Simulation summary

r²SCAN gives KLaO6Tc2 (space group Cmcm) a net spin moment of 0.0 μ_B/atom.

r²SCAN predicts that BiCsPb4V3 (space group P6/mmm) has a net spin moment of 0.0 μ_B/atom.